Computed values

Experimentally, CoO(OH) (NaHF2 type, R-3m) has a density of 4.92 g/cm³ (X-ray density, X-ray powder diffraction). r2SCAN+rVV10 predicts that CoO(OH) (R3m) has a calculated density of 5.02 g cm⁻³ and a cohesive energy per atom of 4.55 eV per atom.

rev-vdW-DF2 gives BaPb<sub>2</sub>As<sub>2</sub> (R-3m) a calculated density of 7.25 g cm⁻³, a ΔE vs. competing phases of -67 meV/atom and a D(E<sub>F</sub>) of 0.01 per eV per atom.

r2SCAN+rVV10 predicts that La<sub>3</sub>Po<sub>4</sub> (I-43d) has a calculated density of 8.59 g cm⁻³, a ΔE vs. competing phases of 0 meV/atom, a cohesive energy per atom of 4.75 eV per atom and a D(E<sub>F</sub>) of 1.03 per eV per atom.

r2SCAN+D4 predicts that YBi<sub>2</sub>O<sub>4</sub>I (P4/mmm) has a calculated density of 7.92 g cm⁻³ and a ΔE vs. competing phases of -63 meV/atom.

r2SCAN meta-GGA gives Cs<sub>2</sub>IO<sub>4</sub>(O<sub>2</sub>) (Cmmm) a calculated density of 4.87 g cm⁻³, a cohesive energy per atom of 2.96 eV per atom and a D(E<sub>F</sub>) of 0.26 per eV per atom.

r2SCAN meta-GGA gives NaZnSi (P4/nmm) a calculated density of 3.29 g cm⁻³, a ΔE vs. competing phases of 86 meV/atom, a cohesive energy per atom of 2.40 eV per atom and a D(E<sub>F</sub>) of 0.38 per eV per atom.

r2SCAN+rVV10 gives ScBN<sub>2</sub> (P-62m) a calculated density of 3.245 g cm⁻³, a mean distance to the closest neighbouring atom of 1.628 Å, a cell length a of 5.244 Å, a lattice parameter c of 5.402 Å and an average Sc-site bond length (3 nearest neighbors) of 2.042 Å.

r2SCAN+U gives LiCo2O4 (Imma) a calculated density of 4.86 g cm⁻³ and a ΔE vs. competing phases of 156 meV/atom.

r2SCAN meta-GGA predicts that Mg<sub>2</sub>CrH<sub>8</sub> (I-42m) has a calculated density of 2.19 g cm⁻³, a ΔE vs. competing phases of 10 meV/atom and a cohesive energy per atom of 2.47 eV per atom.

r2SCAN meta-GGA gives NiAs-type TiTe (P63/mmc) (no spin) a calculated density of 6.83 g cm⁻³, a cohesive energy per atom of 4.16 eV per atom and a D(E<sub>F</sub>) of 0.81 per eV per atom.

r2SCAN meta-GGA gives Heusler LiNi<sub>2</sub>Ge (Fm-3m) a calculated density of 7.38 g cm⁻³, a ΔE vs. competing phases of 6 meV/atom, a cohesive energy per atom of 4.01 eV per atom and a D(E<sub>F</sub>) of 0.59 per eV per atom.

Experiment gives PbSe (Fm-3m) a density of 8.1 g/cm³ (300 K) and a cohesive energy of 523 kJ/mol, or 2.71 eV per atom (heats of formation). r2SCAN+rVV10 gives PbSe (P6<sub>3</sub>/mmc) a calculated density of 8.15 g cm⁻³ and a cohesive energy per atom of 3.54 eV per atom.